DFT results

Mg₃ZnO₄(100) (#139), film 10.7 angstroms in thickness; DFT-LDA; CBM depth below vacuum 2.54 eV
K₂Ti(BO₃)₂ (#166); r²SCAN; volume 11.8 Å3/atom
double perovskite Ba₂NiMoO₆ (#225); r2SCAN+U; computed VBM–CBM gap 2.76 eV
Ni2In-type Cu₂In; r²SCAN; mass density 9.00 g/cm³; energy relative to competing phases 104 meV atom⁻¹; cohesive energy 3.33 eV atom⁻¹; D(EF) 0.18 per eV per atom